monoclinic Co2Ni2Pt (space group C2/m, no. 12); r2SCAN; volume of the unit cell 117.4 Å³; number of formula units Z 2
cubic TlYbF3 (space group Pm-3m, no. 221); MS1; volume of the unit cell 84.33 Å³; number of atoms in the cell 5
tetragonal ScAlTa2O8 (space group I-4, no. 82); PBEsol; volume of the unit cell 242.5 Å³; number of atoms in the cell 24
tetragonal CaY2Zn2 (space group P4/mbm, no. 127); r2SCAN; volume of the unit cell 260.5 Å³; number of atoms in the cell 10; volume per atom 26.05 Å³
KMnVF6 (space group P312); MACE-MPA-0 (machine-learned potential); volume of the unit cell (9 atoms) 157.4 Å³; volume per atom 17.49 Å³
monoclinic Sr4Sn3VO12 (space group P21/c, no. 14); r²SCAN+U; volume of the unit cell (80 atoms) 1032 Å³
cubic HfFeCu4 (space group F-43m, no. 216); SevenNet-l3i5 (machine-learned potential); volume of the unit cell (Z = 4) 316.4 Å³
tetragonal InTe (space group I4/mcm); WC; volume of the unit cell 489.9 Å³; number of formula units Z 8